Computed values

- Sn₂TlCsTe₆ (space group P1): r2SCAN unit cell volume (Z = 1) 415.7 Å³
- Mn₃HgSTe₃ (space group Amm2): HSE06 (remark: not the ground state) unit cell volume 493.8 Å³, number of formula units Z 2
- Ni₂Si₃O₁₂C₂ (space group C2/m): r2SCAN+U unit cell volume (38 atoms) 364.8 Å³
- GeSnS2Se2 (space group Cm): r2SCAN+D3(BJ) unit cell volume (12 atoms) 276.3 Å³, volume per atom 23.02 Å³
- ordered In₀.₅Ga₀.₅S (space group P3m1): LDA unit cell volume 182.9 Å³, number of atoms in the cell 8
- AgErSi (space group P6̄2m): MACE-MPA-0 (machine-learned potential) unit cell volume 176.9 Å³, number of atoms in the cell 9, volume per atom 19.66 Å³
- WSi₃ (space group Fddd): r2SCAN unit cell volume (64 atoms) 940.2 Å³
- Rb₂ICl (space group R3̄m): r2SCAN+rVV10 unit cell volume (hexagonal axes) 496.1 Å³, number of formula units Z 3, volume per atom 41.34 Å³